First-principles data

With r2SCAN, we obtain for Cu3AgZn4 intermetallic in Im-3m a cell volume V of 212.5 Å³ and a number of formula units Z of 2.